{"compound": "potassium manganese chloride", "space_group": "No. 127", "method": "r²SCAN+U", "electron mass (in the ab plane) [m_e]": 1.1, "electron mass (along c) [m_e]": 1.2}